Calculated properties

Crystal  Symmetry  Functional  Result
Cd2(PO4)F  C2/c  HSE06  volume of the unit cell 854.4 Å³; number of formula units Z 8
VSc3P4  P3m1, no. 156  PBEsol  volume of the unit cell (Z = 1) 135.4 Å³
AgCeSb2  P4/nmm, no. 129  r2SCAN+rVV10  volume of the unit cell 204.5 Å³; number of formula units Z 2
LaNi12B6  Cmc21  LAK  volume of the unit cell 804.8 Å³; number of formula units Z 4
TeSe2  R-3m, no. 166  LDA  volume of the unit cell (hexagonal axes, Z = 3) 234.1 Å³
Mo4WTa  P-3m1, no. 164  GAM  volume of the unit cell 96.72 Å³; number of formula units Z 1
Bi4CaO9  Cmc21, no. 36  r2SCAN+rVV10  volume of the unit cell 795.2 Å³; number of atoms in the cell 56
NbScBa2S6  R-3m, no. 166  r2SCAN  volume of the unit cell (hexagonal axes) 1475 Å³; number of formula units Z 6
monoclinic WP2  -  PBE  volume of the unit cell 178.2 Å³; number of atoms in the cell 12
SnCu2Ni2  I4mm, no. 107  vdW-DF-cx  volume of the unit cell 131.3 Å³; number of atoms in the cell 10
Cu2GaAlTe4  I-4  PET-MAD-S 1.6 (machine-learned potential)  volume of the unit cell (16 atoms) 438.8 Å³
CdLa2Ge3  Fmmm, no. 69  r2SCAN  volume of the unit cell 1180 Å³; number of formula units Z 8; volume per atom 24.59 Å³